First-principles data

| formula | symmetry | theory | result |
|---|---|---|---|
| C2 In2 Mo1 Zr3 | P3m1, #156 | r²SCAN+SOC | unit cell volume (Z = 1) 138.7 Å³ |
| Cd1 Cs1 Dy1 Se3 | Cmcm, #63 | r²SCAN+D3 | volume of the conventional unit cell 744.7 Å³; number of atoms in the cell 24 |
| Ge3 O9 Sn1 Ti2 | P4/mmm, #123 | MACE-MPA-0 (machine-learned potential) | volume of the unit cell (Z = 1) 184.1 Å³; volume per atom 12.27 Å³ |
| Bi4 S3 Te3 | C2/m, #12 | DFT (LDA) | unit cell volume 593.9 Å³; number of formula units Z 2 |